Computed values

Calculations on Ca3ZnO4 [Pm] with PBEsol yield a cell volume of 119.7 Å³ and a number of formula units Z of 1.
Calculations on PbCdTe2 [P3m1] with rVV10 yield a cell volume (8 atoms) of 284.5 Å³.
Calculations on AsTe2 [C2/m] with r²SCAN+rVV10 yield a cell volume of 353.4 Å³ and a number of atoms in the cell of 12.
With r²SCAN, we obtain for CaPtAl6 [P4/mmm] a cell volume of 154.9 Å³ and a number of atoms in the cell of 8.
Calculations on Hf3ZrO8 [I-42m] with PET-MAD-S 1.6 (machine-learned potential) yield a cell volume of 267.8 Å³ and a number of formula units Z of 2.
With PBEsol, we obtain for Hf2ZrGe2 [P4/mbm] a cell volume (Z = 2) of 185.3 Å³ and a volume per atom of 18.53 Å³.
Calculations on SrRuGe3 [I4mm] with r²SCAN yield a cell volume (Z = 2) of 203.0 Å³.
Calculations on AgAu5Zn2 [I4/mmm] with PET-MAD-S 1.6 (machine-learned potential) yield a cell volume (Z = 2) of 268.1 Å³.
With rev-vdW-DF2, we obtain for WMoS2Se2 [P-6m2] a cell volume (6 atoms) of 116.9 Å³ and a volume per atom of 19.48 Å³.
Calculations on Ag7In2Ga2 [C2/m] with r²SCAN yield a cell volume (22 atoms) of 413.2 Å³ and a volume per atom of 18.78 Å³.
Calculations on CsLi2YO3 [P6_3mc] with r²SCAN yield a cell volume of 204.1 Å³ and a number of atoms in the cell of 14.
With r²SCAN, we obtain for YTa3N6 [P2_1/m] a cell volume (20 atoms) of 221.2 Å³.